Compound; Symmetry; Method; Smallest first-neighbour distance of niobium [Å]; Maximum first-shell Nb–neighbour separation r_max [Å]
La2TaNbO8; P2; hybrid DFT (HSE06); 1.841; 2.243